Compound & Symmetry & Theory & Result \\
\hline
Fe$_{3}$VZr$_{2}$ & R$\bar{3}$m & DFT (LDA) & N(E) within ~0.4 eV of E$_{F}$ 1.200 states/eV per atom; spin polarisation of the electronic states near the Fermi level -10.44 %; maximum atom-resolved spin moment 1.315 μB \\
Sr2CaPN & P4/mmm & DFT (r2SCAN) & minimum calcium–nitrogen bond distance d$_{min}$ 2.36 Å; minimum strontium–nitrogen bond distance d$_{min}$ 2.53 Å; minimum strontium–phosphorus bond distance d$_{min}$ 3.46 Å \\